In the lab, O5V2 (Pmmn) shows a density of 3.34 g/cm³ and a cohesive energy of 5.6292 eV per atom (0 K). DFT-r2SCAN gives O5V2 [R-3m] a density ρ of 2.76 g/cm^3, an E_compound − E_competing phases of 46 meV/atom and an atomization energy per atom of 5.79 eV atom⁻¹.

Experiment gives SrBe2(PO4)2 (strontiohurlbutite, P21/c) a density of 3.244 g/cm³ (calculated from X-ray cell, X-ray diffraction). DFT-r2SCAN gives SrBe2(PO4)2 [R3] a density ρ of 2.95 g/cm^3, an E_compound − E_competing phases of 54 meV/atom and an atomization energy per atom of 5.86 eV atom⁻¹.